Sc3P2S in Immm; DFT-r2SCAN; ħω_p (r²SCAN) 4.43 eV; r2SCAN square-wire resistivity ρ (w = 8 nm, T = 300 K) 26.8 μΩ-cm; phonon-limited resistivity at 77 K from the Ziman formula (r2SCAN) 1.08 μΩ-cm; Drude relaxation time at 300 K (r2SCAN) 17.9 fs; phonon-limited temperature coefficient of resistivity α (300 K) 0.409 % per K; resistivity ratio of the least conductive to the most conductive direction at the r2SCAN level 1.07